triclinic Cd3 Sn1 Te5 (P1, #1) | r²SCAN+rVV10 | unit-cell volume (9 atoms) 312.9 Å³